At the HSE06 level, NiAlCr4S8 [F-43m] shows a calculated band gap of 1.8 eV.